{"compound": "Ta7B2", "space_group": "Pmmn", "method": "r2SCAN", "cell volume V (Z = 2) [Å³]": 270.2}
{"compound": "LiRh2SbO6", "space_group": "P312", "method": "PBE", "cell volume V [Å³]": 129.6, "number of atoms in the cell": 10}
{"compound": "Ba2ZrSnO6", "space_group": "P4/mmm", "method": "MACE-MPA-0 (machine-learned potential)", "cell volume V [Å³]": 150.4, "number of atoms in the cell": 10}
{"compound": "CuZnF4", "space_group": "P21/c", "method": "r2SCAN", "cell volume V (12 atoms) [Å³]": 137.3, "volume per atom [Å³]": 11.44}
{"compound": "YScSi2O7", "space_group": "C2", "method": "PET-MAD-S 1.6+D3(BJ) (machine-learned potential)", "cell volume V [Å³]": 265.3, "number of formula units Z": 2}
{"compound": "KBiRu2O6", "space_group": "P4/mmm", "method": "SevenNet-l3i5 (machine-learned potential)", "cell volume V (10 atoms) [Å³]": 125.0}
{"compound": "Ca2Ag3", "space_group": "P-3m1", "method": "r2SCAN+SOC", "cell volume V [Å³]": 130.7, "number of atoms in the cell": 5}
{"compound": "LaLuCu2Ni2", "space_group": "P-3m1", "method": "r2SCAN", "cell volume V [Å³]": 108.7, "number of atoms in the cell": 6}
{"compound": "copper zinc silicon selenide", "space_group": "Pmn21", "method": "r2SCANh", "cell volume V [Å³]": 338.1, "number of formula units Z": 2, "volume per atom [Å³]": 21.13}
{"compound": "CuGa5O8", "space_group": "F-43m", "method": "r2SCAN", "cell volume V [Å³]": 577.4, "number of atoms in the cell": 56}
{"compound": "Ba2FeSnO6", "space_group": "Cm", "method": "r2SCAN", "cell volume V (40 atoms) [Å³]": 563.2, "volume per atom [Å³]": 14.08}
{"compound": "CsRb2CdF5", "space_group": "Immm", "method": "SevenNet-l3i5 (machine-learned potential)", "cell volume V (Z = 2) [Å³]": 397.8}
{"compound": "carborundum", "space_group": "R-3m", "method": "PBE", "cell volume V (hexagonal axes) [Å³]": 132.8, "number of atoms in the cell": 12}
{"compound": "Ba2VO4", "space_group": "I4/mmm", "method": "PBEsol", "cell volume V [Å³]": 201.6, "number of atoms in the cell": 14}
{"compound": "bismuth selenide bromide", "space_group": "P63mc", "method": "PET-OMAD-S+D3(BJ) (machine-learned potential)", "cell volume V (6 atoms) [Å³]": 173.4}
{"compound": "Cu3NbS3Se", "space_group": "R3m", "method": "PET-OMat-S (machine-learned potential)", "cell volume V (hexagonal axes, Z = 3) [Å³]": 515.0, "volume per atom [Å³]": 21.46}